Calculations on Sr3GaN3 (space group #176) (gap: HSE06, wavelength: 589, thickness: 500) with r2SCAN meta-GGA yield a calculated Kane energy at the minimum direct band gap of 0.00 eV.